According to r2SCAN meta-GGA, TaAuZn (space group P4/nmm, tetragonal) has an energy above the ground-state hull of 66 meV/atom, an E_coh of 4.41 eV per atom, a N(EF) of 0.36 per eV per atom, a Sommerfeld parameter γ from the bare DOS at EF of 2.52 mJ/(mol K²), a crystallographic density Dx of 15.01 g/cm^3 and an E_form (SOC) of -0.139 eV per atom.